crystal & symmetry & theory & lowest optical phonon at the zone centre (negative if imaginary) [cm⁻¹] \\
\hline
magnesium calcium telluride (MgCaTe$_2$) & #123 & LDA & 40.85 \\